r²SCAN predicts that TaV2In [P6_3/mmc] has a total spin moment per formula unit of 0.00 μB.
r²SCAN+rVV10 predicts that EuAcS2 [P4/mmm] has a net magnetic moment of 0.00 μB/formula unit.